Simulation summary

At the DFT-HSE06 level, IrNbTa [Fmmm, no. 69] shows a density of states within about 0.2 eV of the Fermi energy of 0.655 states/eV per atom.

At the DFT-r2SCAN level, the (1 1 0) surface of Sn2GaSb [I-42d, no. 122] (6.7 Å thin film) shows a density of states within about 0.2 eV of the Fermi energy of 0.230 states/eV per atom.

According to vdW-DF3-opt2, the (10-11) surface of Y4Ru2Ag [R-3m] (8.2 Å film) has a density of states within about 0.2 eV of the Fermi energy of 0.819 states/eV per atom.

According to DFT-HSE06, the (1 0 1) surface of ordered NiGa0.8Al0.2 [P4/mmm, no. 123] (8.5 Å thin film) has a density of states within about 0.2 eV of the Fermi energy of 0.355 states/eV per atom.

According to DFT-PBEsol, AlNiRuTi [F-43m, no. 216] has a density of states within about 0.2 eV of the Fermi energy of 0.735 states/eV per atom and an average electron speed at the Fermi level of 3.280 10⁵ m/s.

According to optB88-vdW, LiS8 [P-1] (at 6 GPa) has a density of states within about 0.2 eV of the Fermi energy of 0.233 states/eV per atom.

According to vdW-DF3-opt1, Pt2S2SeTe [Pm, no. 6] has a density of states within about 0.2 eV of the Fermi energy of 0.259 states/eV per atom.

According to DFT-r2SCAN, WV [Fd-3m, no. 227] has a density of states within about 0.2 eV of the Fermi energy of 0.911 states/eV per atom and an average electron speed at the Fermi level of 5.055 10⁵ m/s.

At the DFT (LDA) level, CoCeGeH [P4/nmm, no. 129] (ε_biax = -2.4% in the (110) plane) (remark: doubtful: the average over energy may be far from the value at the Fermi level itself, and can even change the other way) shows a density of states within about 0.2 eV of the Fermi energy of 1.278 states/eV per atom.

At the DFT-PBEsol level, ε-Fe2N-type W2C shows a density of states within about 0.2 eV of the Fermi energy of 0.553 states/eV per atom.

At the HISS level, Co2AgCu [I4/mmm] shows a density of states within about 0.2 eV of the Fermi energy of 0.266 states/eV per atom and a spin polarisation in the vicinity of the Fermi level of -22.07 %.

According to DFT-r2SCAN, SrZrPd2 [P4/mmm] (-0.5% biaxial strain in the (001) plane) has a density of states within about 0.2 eV of the Fermi energy of 0.628 states/eV per atom, an average electron speed at the Fermi level of 4.254 10⁵ m/s, a strain energy of 0.575 meV/atom and a mean in-plane normal stress in the tension-positive convention of -0.725 GPa.

At the TASK level, the (1 0 0) surface of Au3Sc [Pmmn, no. 59] (4.8 Å thin film) shows a density of states within about 0.2 eV of the Fermi energy of 0.439 states/eV per atom.

According to TM, the (1 1 0) surface of MoWNbTa [P4mm, no. 99] (11.3 Å thin film) has a density of states within about 0.2 eV of the Fermi energy of 0.823 states/eV per atom.

According to rVV10, VO2 [P63mc, no. 186] has a density of states within about 0.2 eV of the Fermi energy of 0.677 states/eV per atom, a spin polarisation in the vicinity of the Fermi level of 99.93 % and a maximum spin magnetic moment on a single atom of 0.852 μ_B.

According to HSE03, ScO2 [P-1, no. 2] (uniaxial [001] strain of +1%) has a density of states within about 0.2 eV of the Fermi energy of 0.142 states/eV per atom, a strain energy of 0.372 meV/atom and a longitudinal stress in uniaxial tension (+) or compression (−) of 1.076 GPa.

At the DFT-HSE06 level, the (101) surface of CaAg4Zn2 [I4/mmm] (12.5 Å film) shows a density of states within about 0.2 eV of the Fermi energy of 0.262 states/eV per atom.

At the DFT-PBEsol level, TaB3 [R-3m, no. 166] shows a density of states within about 0.2 eV of the Fermi energy of 0.081 states/eV per atom.

At the DFT-HSE06 level, the (1 0 0) surface of Cu9ScCa2 [C2/m, no. 12] (4.1 Å thin film) (remark: doubtful) shows a density of states within about 0.2 eV of the Fermi energy of 0.439 states/eV per atom.

According to rVV10, B2 PdMn [Pm-3m, no. 221] (remark: not the ground state) has a density of states within about 0.2 eV of the Fermi energy of 0.602 states/eV per atom, a spin polarisation in the vicinity of the Fermi level of -55.34 % and a maximum spin magnetic moment on a single atom of 3.894 μ_B. As measured, PdMn (P4/mmm) has an ordered moment of 4.4 μB (for Mn, neutron diffraction).

According to DFT-r2SCAN, Sn2Mn [Pnnm, no. 58] (remark: not the ground state) has a density of states within about 0.2 eV of the Fermi energy of 0.506 states/eV per atom, a spin polarisation in the vicinity of the Fermi level of -38.95 % and a maximum spin magnetic moment on a single atom of 3.493 μ_B. Experiment gives Sn2Mn (CuAl2 (C16) type, I4/mcm) an ordered moment of 2.36 μB (for Mn, 77 K, neutron diffraction).

According to DFT (LDA), NbAl3 [Pm-3m] has a density of states within about 0.2 eV of the Fermi energy of 0.557 states/eV per atom and an average electron speed at the Fermi level of 5.290 10⁵ m/s.

At the DFT-PBEsol level, FeRh4 [I4/m, no. 87] (remark: not the ground state) shows a density of states within about 0.2 eV of the Fermi energy of 1.250 states/eV per atom, a spin polarisation in the vicinity of the Fermi level of 3.61 %, a G_Hill of 139.4 GPa, a Hill-averaged Young's modulus of 354.1 GPa, a c11 of 419.6 GPa and a c12 of 160.9 GPa.

At the DFT-PBEsol level, the (0 1 0) surface of Au5PdCa6 [Cmmm, no. 65] (22.6 Å thin film) shows a density of states within about 0.2 eV of the Fermi energy of 0.648 states/eV per atom.